[r2SCAN] Au₂Be (I4/mmm, #139): magnetic moment = 0.00 μB per formula unit
[HSE06] Ba2Sc2O5 (Ima2): magnetic moment = 0.00 μB per formula unit
[r²SCAN+rVV10] LaPS (P2₁/m, #11): magnetic moment = 0.00 μB per formula unit
[r2SCAN] Zr3Ni4Sb4 (I-42m): magnetic moment = 0.00 μB per formula unit
[PBEsol] AlRu₃Y₂ (P6₃/mmc, #194) (remark: the magnetic order is undecided): magnetic moment = 1.15 μB per formula unit
[HISS] Fe9Al2Ga (P-3m1) (remark: another spin order may be lower): magnetic moment = 24.98 μB per formula unit
[r²SCAN+rVV10] Cs₃NpS₄ (Cmmm, #65): magnetic moment = 0.00 μB per formula unit
[r2SCAN] NaBaAlF6 (F-43m): magnetic moment = 0.00 μB per formula unit